DFT results

* InOF (Fddd): r2SCAN+D3(BJ)-ATM unit cell volume (Z = 16) 602.6 Å³
* HfRu2In (P4/mmm): rSCAN unit cell volume (Z = 1) 65.86 Å³, volume per atom 16.46 Å³
* NaNbSe4Tl2 (I-42m, #121): AM05 unit cell volume (16 atoms) 464.4 Å³
* CoNiPt2 (I-4m2, #119): EAM (force field) unit cell volume 102.1 Å³, number of atoms in the cell 8, volume per atom 12.77 Å³
* Cd4S3Se (P3m1): Stillinger-Weber (force field) unit cell volume (8 atoms) 204.2 Å³
* Au2InPd2Sb (P-4m2, #115): PET-OMAD-S (machine-learned potential) unit cell volume 121.5 Å³, number of formula units Z 1, volume per atom 20.26 Å³
* HfRu4Ge3 (Pmmm): DFT-r2SCAN unit cell volume 115.1 Å³, number of formula units Z 1
* TiTa2Nb3 (P4/mmm): r2SCAN+SOC unit cell volume (Z = 1) 107.1 Å³
* O4SnTi (Cmmm, #65): SOGGA unit cell volume (Z = 2) 134.9 Å³
* CrHfMnO6 (P312, #149): DFT-PBEsol unit cell volume (Z = 1) 91.63 Å³
* AgAsCa (Pnma, #62): DFT-PBE unit cell volume (Z = 4) 262.3 Å³
* BaThO3 (Pnma): DFT-r2SCAN unit cell volume (Z = 4) 365.6 Å³